Calculated properties

1. monoclinic CuP2O6 (space group C2/c), temp. 300 K: r2SCAN meta-GGA κL at 100 nm grain size 1.4 W m-1 K-1, CV 2.20 MJ/(m³ K)